DFT results

Zr2TiN (space group Immm) by r2SCAN meta-GGA -> mean Bader basin volume (Zr) 19.4 Å³, mean Bader basin volume (Ti) 16.4 Å³, mean Bader basin volume (N) 12.5 Å³
Rb2ZrI4Br2 (space group I4/mmm) by r2SCAN+rVV10 -> mean Bader basin volume (Rb) 31.0 Å³, mean Bader basin volume (Zr) 13.5 Å³, mean Bader basin volume (I) 49.5 Å³, mean Bader basin volume (Br) 39.4 Å³
Sr5Ir2Zn5 (space group C2/m) by r2SCAN meta-GGA -> mean Bader basin volume (Sr) 21.5 Å³, mean Bader basin volume (Ir) 32.3 Å³, mean Bader basin volume (Zn) 30.7 Å³
Ca8Mn3N8 (space group C2/m) by r2SCAN meta-GGA -> mean Bader basin volume (Ca) 13.2 Å³, mean Bader basin volume (Mn) 19.0 Å³, mean Bader basin volume (N) 17.9 Å³